Simulation summary

[optB86b-vdW] dodecacalcium hepta-aluminate (I-4, tetragonal): cell volume = 1729 Å³, number of formula units Z = 2
[rev-vdW-DF2] Zr2Te3Br (P3m1, trigonal): cell volume = 174.0 Å³, number of atoms in the cell = 6